Calculated properties

With DFT (r2SCAN), we obtain for Cu2In (R3m) (on the lattice of Ag2In) a N(E) within ~0.2 eV of EF of 0.363 states/eV per atom, a direction-averaged Drude plasma frequency of 7.801 eV, an intraband plasma frequency ωp (E ∥ ab) of 7.941 eV, a bare c-axis plasma frequency ωp,c of 7.512 eV, a ρ0λ averaged over transport directions of 9.467 10⁻¹⁶ Ω m² and a ρλ perpendicular to the c-axis of 9.095 10⁻¹⁶ Ω m². With r2SCAN+D3(BJ), we obtain for AsCa (P6₃/mmc, #194) (B4-type starting model) a N(E) within ~0.2 eV of EF of 1.512 states/eV per atom and a mean Fermi velocity ⟨vF⟩ of 2.069 10⁵ m/s. With DFT-PBEsol, we obtain for CPbZr₃ (Cmcm, #63) (+1.6% (010) biaxial strain, out-of-plane dimension fixed) a N(E) within ~0.2 eV of EF of 0.508 states/eV per atom, a strain energy Es of 9.423 meV atom⁻¹ and an average of the two in-plane principal stresses (tension taken as positive) of 4.900 GPa. Calculations on As₂In₃N (P3m1, #156) with hybrid DFT (HSE06) yield a N(E) within ~0.2 eV of EF of 0.085 states/eV per atom.